DFT results

r²SCAN with HSE06 band edges run on ZnInAlO4 (Cmcm), Li(Zn) defect (remark: further charges may be stable) finished: acceptor ionization energy (0/−1) = 1.31 eV, E_c − ε(0/−1) = 2.02 eV
r²SCAN+rVV10 with HSE06 band edges run on CdZnSe2 (P-4m2), H(i) defect finished: ε(+1/−1) − E_v = 1.46 eV, E_c − ε(+1/−1) = 0.38 eV
HSE06 run on YAG (Y3Al5O12) (Ia-3d), O vacancy (remark: further charges may be stable) finished: ε(+2/+1) − E_v = 3.65 eV, E_c − ε(+2/+1) = 2.66 eV, ε(+1/0) − E_v = 3.92 eV, donor ionization energy (+1/0) = 2.39 eV
r²SCAN with HSE06 band edges run on Ag2Al2Se3S (C2), F(S) defect finished: ε(+1/−1) − E_v = 1.75 eV, E_c − ε(+1/−1) = 0.76 eV
HSE06 run on ScAlO3 perovskite (Pnma), O(i) defect (remark: further charges may be stable) finished: ε(+1/0) − E_v = 0.84 eV, donor ionization energy (+1/0) = 5.74 eV, ε(0/−2) − E_v = 3.62 eV, E_c − ε(0/−2) = 2.95 eV
HSE06 run on AgMg2InS4 (I-42m), Sr(Ag) defect (remark: further charges may be stable) finished: ε(+1/0) − E_v = 2.76 eV, donor ionization energy (+1/0) = 0.06 eV
r²SCAN+rVV10 with HSE06 band edges run on 2H-MoS2, Re(Mo) defect finished: ε(+1/0) − E_v = 1.07 eV, donor ionization energy (+1/0) = 0.40 eV, acceptor ionization energy (0/−1) = 1.45 eV, E_c − ε(0/−1) = 0.03 eV
HSE06 run on InGaAs2 (I-42d), Sn(In) defect (remark: further charges may be stable) finished: ε(+1/0) − E_v = 0.86 eV, donor ionization energy (+1/0) = 0.00 eV